* Ta6Mo (space group I4/mmm): OFR2 cell volume V 243.7 Å³, number of formula units Z 2
* WSbO5 (space group I-4m2): r2SCAN+rVV10 cell volume V (Z = 2) 209.4 Å³, volume per atom 14.96 Å³
* monoclinic SbGaAs2 (space group Cm, No. 8): LDA cell volume V 596.9 Å³, number of formula units Z 6
* hexagonal MgB2: GGA-PBEsol cell volume V (Z = 1) 28.44 Å³
* rhombohedral BaAu2Sn (space group R-3m, No. 166): r²SCAN cell volume V (hexagonal axes, Z = 3) 335.0 Å³
* trigonal LaYSc2O6 (space group P3m1, No. 156): LAK cell volume V (10 atoms) 134.0 Å³
* tetragonal MoRu2Ni (space group P4/mmm, No. 123): r²SCAN cell volume V (Z = 1) 52.89 Å³, volume per atom 13.22 Å³
* trigonal FrKAu2Te2 (space group P-3m1, No. 164): r²SCAN cell volume V (Z = 1) 208.1 Å³
* tetragonal Cu2GaZn3 (space group P-4m2, No. 115): GAM cell volume V 105.1 Å³, number of formula units Z 1
* orthorhombic SiGe3 (space group Imm2, No. 44): Tersoff (force field) cell volume V 351.0 Å³, number of formula units Z 4, volume per atom 21.94 Å³
* trigonal FeBPO4(OH)2 (space group P3221, No. 154): r2SCAN+U cell volume V (66 atoms) 627.0 Å³
* Ni2Cu3 (space group R-3m): MEAM (force field) cell volume V (hexagonal axes) 171.4 Å³, number of atoms in the cell 15, volume per atom 11.43 Å³
* hexagonal ScAuSi (space group P-62m, No. 189): r²SCAN cell volume V 156.3 Å³, number of formula units Z 3, volume per atom 17.37 Å³
* rhombohedral Ti3V2Mn3 (space group R3m, No. 160): r²SCAN cell volume V (hexagonal axes) 339.1 Å³, number of atoms in the cell 24, volume per atom 14.13 Å³
* Hf3N4 (space group R-3m): GGA-PBEsol cell volume V (hexagonal axes) 245.6 Å³, number of atoms in the cell 21
* orthorhombic Ba6PtAg (space group Amm2, No. 38): r2SCAN+D3(BJ) cell volume V 737.4 Å³, number of formula units Z 2
* rock-salt MgTe: GGA-PBEsol cell volume V 206.0 Å³, number of atoms in the cell 8, volume per atom 25.75 Å³
* tetragonal TaWC2 (space group P4/mmm, No. 123): r²SCAN cell volume V (4 atoms) 42.94 Å³
* tetragonal MgBeSn2P4 (space group I-4, No. 82): r²SCAN cell volume V (Z = 2) 357.3 Å³
* tetragonal Li2Ti2WOF14 (space group I41/a, No. 88): r2SCAN+rVV10 cell volume V (Z = 8) 2006 Å³
* orthorhombic Ba2CeMnO5 (space group Imma, No. 74): r2SCAN+U cell volume V 621.7 Å³, number of atoms in the cell 36
* Hf4Pt3Co (space group Pm): rMS-RPBEl cell volume V (Z = 1) 141.8 Å³
* CsTaSe3 (space group Cmc21): r²SCAN cell volume V 636.0 Å³, number of formula units Z 4
* hexagonal CaIrB (space group P-6m2, No. 187): r²SCAN cell volume V (3 atoms) 50.26 Å³
* tetragonal CoIr2Ni3Si6 (space group P4mm, No. 99): vdW-DF2 cell volume V 162.8 Å³, number of formula units Z 1
* tetragonal KCa2Y2Mg2Co6Si6 (space group I4/mmm, No. 139): r2SCAN+rVV10 cell volume V (38 atoms) 711.4 Å³
* orthorhombic Y3Pt4In4 (space group Immm, No. 71): GGA-PBE cell volume V 486.9 Å³, number of formula units Z 2, volume per atom 22.13 Å³
* AgCuAl2 (space group Imm2): PET-MAD-S 1.6 (machine-learned potential) cell volume V (Z = 2) 120.0 Å³, volume per atom 14.99 Å³
* Rb2VF5 (space group P4/mmm): r2SCAN+U cell volume V (Z = 1) 152.2 Å³
* CsRbWO4 (space group P-3m1): r²SCAN cell volume V (14 atoms) 328.3 Å³
* AlAsSiS (space group P3m1): r2SCAN+D3(BJ) cell volume V 89.67 Å³, number of formula units Z 1, volume per atom 22.42 Å³
* orthorhombic Zn2CrGe2 (space group Imm2, No. 44): RPBE (remark: doubtful) cell volume V (10 atoms) 194.4 Å³